{"compound": "intermetallic Ti2Co3Ir3", "space_group": "R-3m, rhombohedral", "system": "(1,1) superlattice", "method": "PBEsol+DMFT", "electronic heat capacity coefficient γ [mJ/(mol K²)]": 25.536}
{"compound": "NbAu2", "space_group": "Cmcm", "method": "PBEsol+DMFT", "electronic heat capacity coefficient γ [mJ/(mol K²)]": 4.194}
{"compound": "MAX-phase V2GaC", "system": "-1% [1-100] uniaxial strain", "method": "PBEsol+DMFT", "electronic heat capacity coefficient γ [mJ/(mol K²)]": 6.752}
{"compound": "GdFeO3-type LaTiO3", "system": "+0.8% [001] uniaxial strain", "method": "PBEsol+DMFT", "electronic heat capacity coefficient γ [mJ/(mol K²)]": 13.255}
{"compound": "intermetallic CoAgAl2 (10-10) surface", "space_group": "P-3m1, trigonal", "system": "9.8 Å thick film", "method": "PBEsol+DMFT", "electronic heat capacity coefficient γ [mJ/(mol K²)]": 9.772}
{"compound": "Zr2FeIr2CoAl2", "space_group": "P-4m2, tetragonal", "system": "[001] axis strained by +1.5%, remaining dimensions unchanged", "method": "PBEsol+DMFT", "electronic heat capacity coefficient γ [mJ/(mol K²)]": 21.696}
{"compound": "rhodium silver fluoride (RhAg2F8)", "space_group": "C2/m, monoclinic", "method": "PBEsol+DMFT", "electronic heat capacity coefficient γ [mJ/(mol K²)]": 47.51}
{"compound": "intermetallic HfTiZn2", "space_group": "Fm-3m, cubic", "method": "PBEsol+DMFT", "electronic heat capacity coefficient γ [mJ/(mol K²)]": 2.660}
{"compound": "calcium nickel nitride (CaNiN)", "space_group": "P4/mmm, tetragonal", "system": "+0.8% [001] uniaxial strain", "method": "PBEsol+DMFT", "electronic heat capacity coefficient γ [mJ/(mol K²)]": 5.652}
{"compound": "intermetallic LaFe4Al8", "space_group": "I4/mmm, tetragonal", "system": "under 5 GPa pressure", "method": "PBEsol+DMFT", "electronic heat capacity coefficient γ [mJ/(mol K²)]": 115.82}
{"compound": "TaMoSi", "space_group": "Pnma", "method": "PBEsol+DMFT", "electronic heat capacity coefficient γ [mJ/(mol K²)]": 5.805}
{"compound": "intermetallic PtNi7", "space_group": "Cmmm, orthorhombic", "system": "(001)-plane biaxial strain: +0.8%", "method": "PBEsol+DMFT", "electronic heat capacity coefficient γ [mJ/(mol K²)]": 125.44}
{"compound": "iron nickel telluride (FeNi2Te4)", "space_group": "C2/m, monoclinic", "system": "(100)-plane biaxial strain: -1%", "method": "PBEsol+DMFT", "electronic heat capacity coefficient γ [mJ/(mol K²)]": 17.941}
{"compound": "iridium nickel silicide (Ir3NiSi2)", "space_group": "P-4m2, tetragonal", "method": "PBEsol+DMFT", "electronic heat capacity coefficient γ [mJ/(mol K²)]": 8.442}
{"compound": "intermetallic Hf3TaMn4 (110) surface", "space_group": "P4/mmm, tetragonal", "system": "6.6 Å thick film", "method": "PBEsol+DMFT", "electronic heat capacity coefficient γ [mJ/(mol K²)]": 85.84}
{"compound": "TiRh3", "space_group": "Pm-3m", "method": "PBEsol+DMFT", "electronic heat capacity coefficient γ [mJ/(mol K²)]": 9.452, "experiment": "Sommerfeld coefficient 11.4 mJ/(mol K²) (low-temperature specific heat)"}
{"compound": "WMoGe2Si2 (110) surface", "space_group": "P4/mmm, tetragonal", "system": "6.9 Å thick film", "method": "PBEsol+DMFT", "electronic heat capacity coefficient γ [mJ/(mol K²)]": 11.268}
{"compound": "magnesium rhodium aluminum silicide (Mg3RhAl3Si2)", "space_group": "P-62m, hexagonal", "system": "(10-10) face, 5.8 Å thick film", "method": "PBEsol+DMFT", "electronic heat capacity coefficient γ [mJ/(mol K²)]": 11.718}
{"compound": "intermetallic Ti3IrCo2", "space_group": "P-3m1, trigonal", "system": "+1% [1-100] uniaxial strain", "method": "PBEsol+DMFT", "electronic heat capacity coefficient γ [mJ/(mol K²)]": 38.502}
{"compound": "HfFeSb", "space_group": "P63mc", "method": "PBEsol+DMFT", "electronic heat capacity coefficient γ [mJ/(mol K²)]": 13.809}
{"compound": "nickel indium gallium nitride (Ni6InGaN)", "space_group": "P4/nmm, tetragonal", "method": "PBEsol+DMFT", "electronic heat capacity coefficient γ [mJ/(mol K²)]": 12.807}
{"compound": "intermetallic VWIrPt", "space_group": "Pmmm, orthorhombic", "method": "PBEsol+DMFT", "electronic heat capacity coefficient γ [mJ/(mol K²)]": 5.640}
{"compound": "intermetallic VPt3", "space_group": "Fmmm, orthorhombic", "method": "PBEsol+DMFT", "electronic heat capacity coefficient γ [mJ/(mol K²)]": 16.348}
{"compound": "RhCo4", "space_group": "I4/mmm", "system": "(001) surface, 8.7 Å film", "method": "PBEsol+DMFT", "electronic heat capacity coefficient γ [mJ/(mol K²)]": 127.50}